Within MACE-MPA-0+D3(BJ) (machine-learned potential), Te4O9 (R-3) is found to have a volume of the conventional unit cell (hexagonal axes, 78 atoms) of 1123 Å³.
Within r2SCAN, TiCu3Au2 (Cmcm) is found to have a volume of the unit cell (Z = 24) of 2055 Å³.
Within PBEsol, Ta2CrSi6 (C222) is found to have a cell volume of 243.1 Å³ and a number of atoms in the cell of 18.
Within MACE-MPA-0 (machine-learned potential), TiSi (Cmmm) is found to have a conventional cell volume (4 atoms) of 57.73 Å³.
WTiC2 (Pmm2) was studied in PET-MAD-S 1.6 (machine-learned potential), where its volume of the conventional unit cell equals 42.15 Å³ and its number of atoms in the cell equals 4.
Ba3AgCuO5 (C2/c) was studied in r2SCAN, where its conventional cell volume (Z = 4) equals 682.0 Å³ and its volume per atom equals 17.05 Å³.
Within vdW-DF-C09, CdNbIr2 (P4/mmm) is found to have a cell volume of 64.88 Å³ and a number of atoms in the cell of 4.
Na2CaSbH (P4/mmm) was studied in LDA, where its unit cell volume (5 atoms) equals 101.4 Å³.
Cs2NaInBi2 (Ibam) was studied in r2SCAN+rVV10, where its unit cell volume equals 972.7 Å³ and its number of atoms in the cell equals 24.
Within r2SCAN+rVV10, Sc2SbTe3 (Cm) is found to have a cell volume of 4313 Å³ and a number of formula units Z of 24.
Within r2SCAN, K2AgLaCl6 (Fm-3m) is found to have a cell volume V (40 atoms) of 1284 Å³.
Within PET-OMAD-S (machine-learned potential), HfNi2Si2 (Fmmm) is found to have a unit cell volume (Z = 4) of 265.1 Å³.
MnPd2Zn3 (Pmmm) was studied in r2SCAN, where its unit cell volume (Z = 1) equals 84.30 Å³.
Within MACE-MPA-0 (machine-learned potential), Cd2HgBe2S5 (R3m) is found to have a unit cell volume (hexagonal axes, Z = 3) of 643.0 Å³ and a volume per atom of 21.43 Å³.
Ba2RuRhGe2 (P-4m2) was studied in PET-OMat-S (machine-learned potential), where its volume of the conventional unit cell equals 167.9 Å³, its number of formula units Z equals 1 and its volume per atom equals 27.99 Å³.
Within PBEsol, Nb5TiC3N3 (P3m1) is found to have a unit cell volume of 129.8 Å³, a number of atoms in the cell of 12 and a volume per atom of 10.82 Å³.
chalcopyrite Ga0.5Al0.5P was studied in B1WC, where its conventional cell volume (16 atoms) equals 321.2 Å³ and its volume per atom equals 20.07 Å³.
Cu2TiO3 (P21/m) was studied in HSE06, where its volume of the conventional unit cell equals 154.7 Å³ and its number of atoms in the cell equals 12.
β-germanium nitride (P6_3/m) was studied in OFR2, where its volume of the conventional unit cell equals 173.9 Å³ and its number of formula units Z equals 2.
Within PBE, In2AlP2As (P3m1) is found to have a unit cell volume (Z = 1) of 152.5 Å³ and a volume per atom of 25.41 Å³.
Within PET-MAD-S 1.6 (machine-learned potential), ordered Hf0.75Zr0.25O2 (Amm2) is found to have a unit cell volume (24 atoms) of 267.7 Å³.
cubic Laves phase HfCo2 was studied in MACE-MPA-0 (a learned potential that was trained on PBE), at its own relaxed structure and not DFT's, where its unit-cell volume equals 325.9 Å³ and its number of atoms in the cell equals 24.
Mn2Fe3Co2 (Cm) was studied in MACE-MPA-0 (machine-learned potential), where its volume of the unit cell (Z = 2) equals 158.8 Å³.
Within PBEsol, Ba3ZrNb2O9 (P4/mmm) is found to have a unit-cell volume (Z = 1) of 209.6 Å³ and a volume per atom of 13.97 Å³.